First-principles data

r2SCAN meta-GGA gives titanium copper selenide (Ti$_6$CuSe$_2$) [#189] a cell volume V (9 atoms) of 141.7 Å³.
r2SCAN+rVV10 gives Pb$_2$Sn$_2$Te$_3$Se [#8] a cell volume V of 1019 Å³ and a number of formula units Z of 4.